According to r2SCAN+rVV10, the niobium tungsten selenide NbWSe4 (space group P-6m2) has a calculated band gap in the presence of spin-orbit coupling of 0.00 eV.
According to r2SCAN+rVV10, HgH2F3 (space group P21/m) has a calculated band gap in the presence of spin-orbit coupling of 0.00 eV.